Simulation summary

Within r2SCAN, ScCuIn₅ [No. 123] is found to have a cell volume V of 154.6 Å³, a number of formula units Z of 1 and a volume per atom of 22.08 Å³.
Within r2SCAN, LiBi₂PaO₆ [No. 14] is found to have a volume of the unit cell (Z = 2) of 315.6 Å³.
Pb2Sn2Se3Te [Amm2] was studied in r2SCAN+rVV10+SOC, where its unit cell volume equals 458.7 Å³ and its number of atoms in the cell equals 16.
Within r2SCAN, ScZnAlO4 [R3m] is found to have a volume of the conventional unit cell (hexagonal axes) of 227.5 Å³ and a number of atoms in the cell of 21.
Within CHGNet 0.3.0 (machine-learned potential), Hf₃SiO₈ [No. 65] is found to have a volume of the conventional unit cell (Z = 2) of 274.7 Å³.
Th₃InC [No. 221] was studied in PBEsol, where its conventional cell volume (5 atoms) equals 127.0 Å³ and its volume per atom equals 25.40 Å³.
Within r2SCAN, Sr5Mn5Zn4Ge10 [I-4] is found to have a volume of the conventional unit cell (48 atoms) of 1008 Å³.
Hf3NbC4 [Pm-3m] was studied in HSE06, where its volume of the unit cell equals 96.63 Å³ and its number of formula units Z equals 1.
Within r2SCAN+U, eskolaite (chromia) is found to have a volume of the unit cell (hexagonal axes) of 291.3 Å³, a number of formula units Z of 6 and a volume per atom of 9.710 Å³.
Within r2SCAN, RbKCdTe₂ [No. 119] is found to have a volume of the conventional unit cell (10 atoms) of 395.6 Å³.
Within HSE06, Ba3Sr2SnS6 [C2] is found to have a volume of the unit cell of 718.7 Å³ and a number of formula units Z of 2.
Sb₂S₂Te [No. 160] was studied in rev-vdW-DF2, where its volume of the conventional unit cell (hexagonal axes, Z = 3) equals 400.7 Å³ and its volume per atom equals 26.72 Å³.
Ta₅NbSb₂ [No. 115] was studied in PBE, where its cell volume equals 148.7 Å³ and its number of formula units Z equals 1.
Within PET-OMAD-S (machine-learned potential), Hg₃In [No. 59] is found to have a cell volume V (Z = 2) of 191.7 Å³.
W2Pt3 [I4/mmm] was studied in PET-OMat-S (machine-learned potential), where its unit cell volume equals 156.1 Å³ and its number of formula units Z equals 2.
chromium tantalate [No. 109] was studied in r2SCAN, where its conventional cell volume (24 atoms) equals 260.9 Å³ and its volume per atom equals 10.87 Å³.
EuAgTeF [No. 129] was studied in mBEEF, where its unit cell volume equals 180.1 Å³ and its number of atoms in the cell equals 8.
ordered Zr₀.₅Ti₀.₅O₂ [No. 31] was studied in rigid-ion Morse (force field), where its cell volume V (12 atoms) equals 231.5 Å³.
Within PBEsol, Cs2LiSbCl6 [P4/mmm] is found to have a unit-cell volume of 285.1 Å³ and a number of formula units Z of 1.
Within r2SCAN+D3(BJ), VNb₂Pt₂S₁₀ [No. 164] is found to have a unit cell volume of 285.1 Å³ and a number of formula units Z of 1.
TaTiW₂Co₈ [No. 156] was studied in PBEsol, where its unit-cell volume equals 141.3 Å³ and its number of atoms in the cell equals 12.
NaAgPbSnCl6 [R3] was studied in LDA, where its unit-cell volume (hexagonal axes, 30 atoms) equals 769.1 Å³.
Sc2Ni3CuSi4 [P-4m2] was studied in r2SCAN, where its unit-cell volume (Z = 1) equals 138.9 Å³ and its volume per atom equals 13.89 Å³.
Within MACE-MPA-0 (machine-learned potential), MgH₂CdO₂Cl₂ [No. 156] is found to have a unit cell volume of 117.3 Å³ and a number of formula units Z of 1.
Within r2SCAN+D4, zirconium monochloride [No. 166] is found to have a unit cell volume (hexagonal axes, 12 atoms) of 275.9 Å³.
CoNi₄Sn [No. 216] was studied in r2SCAN, where its unit cell volume equals 295.4 Å³ and its number of formula units Z equals 4.
WSi₃C₄ [No. 38] was studied in HSE06, where its unit cell volume equals 176.5 Å³ and its number of atoms in the cell equals 16.
LaSc₂Ge₃ [No. 194] was studied in r2SCAN, where its conventional cell volume equals 282.5 Å³ and its number of formula units Z equals 2.
Mo₃Rh [No. 223] was studied in OFR2, where its cell volume (8 atoms) equals 120.4 Å³ and its volume per atom equals 15.05 Å³.
Within HSE06, cesium trifluoride [No. 166] is found to have a volume of the conventional unit cell (hexagonal axes) of 242.5 Å³, a number of atoms in the cell of 12 and a volume per atom of 20.21 Å³.
Si₃C [No. 44] was studied in LDA, where its cell volume V (Z = 4) equals 230.2 Å³ and its volume per atom equals 14.39 Å³.
TiAg₂Au [No. 69] was studied in SevenNet-l3i5 (machine-learned potential), where its unit-cell volume (Z = 4) equals 283.2 Å³.